formula	symmetry	functional	result
TiCrCo	Amm2	r2SCAN	product of resistivity and electron mean free path along the least favourable axis 22.2 ×10⁻¹⁶ Ω m²; spin polarisation of the current -7 %
EuNp(PO4)2	P-1	r2SCAN+U	product of resistivity and electron mean free path along the least favourable axis 230 ×10⁻¹⁶ Ω m²; spin polarisation of the current 100 %
CaGa8	I4/mmm	r2SCAN	product of resistivity and electron mean free path along the least favourable axis 14.1 ×10⁻¹⁶ Ω m²
ScPd2Si2	I4/mmm	r2SCAN	product of resistivity and electron mean free path along the least favourable axis 14.3 ×10⁻¹⁶ Ω m²
CaSn2Bi	P4/mmm	r2SCAN+rVV10	product of resistivity and electron mean free path along the least favourable axis 11.7 ×10⁻¹⁶ Ω m²
Y2RuAl	P4/mmm	r2SCAN	product of resistivity and electron mean free path along the least favourable axis 15.2 ×10⁻¹⁶ Ω m²
Ca2Rh2Sn	C2/c	r2SCAN	product of resistivity and electron mean free path along the least favourable axis 51.9 ×10⁻¹⁶ Ω m²
Mo2CrIr5	Amm2	r2SCAN	product of resistivity and electron mean free path along the least favourable axis 25.9 ×10⁻¹⁶ Ω m²
GdCuSi2	Cmcm	r2SCAN	product of resistivity and electron mean free path along the least favourable axis 29.7 ×10⁻¹⁶ Ω m²
Ca4Pt	I41/amd	r2SCAN	product of resistivity and electron mean free path along the least favourable axis 29.8 ×10⁻¹⁶ Ω m²
LaGd2Mg3Pd2Au	Amm2	r2SCAN	product of resistivity and electron mean free path along the least favourable axis 30.3 ×10⁻¹⁶ Ω m²
Ta2RhSi2	C2/m	r2SCAN	product of resistivity and electron mean free path along the least favourable axis 30.4 ×10⁻¹⁶ Ω m²
Mg2Pd2Au	Cmc2_1	r2SCAN	product of resistivity and electron mean free path along the least favourable axis 23.3 ×10⁻¹⁶ Ω m²
La3CoSn	P-1	r2SCAN	product of resistivity and electron mean free path along the least favourable axis 39.1 ×10⁻¹⁶ Ω m²
MgZn10In	Pmmm	r2SCAN	product of resistivity and electron mean free path along the least favourable axis 11.2 ×10⁻¹⁶ Ω m²
Fe2AuO	Ima2	r2SCAN	product of resistivity and electron mean free path along the least favourable axis 42.9 ×10⁻¹⁶ Ω m²; spin polarisation of the current 17 %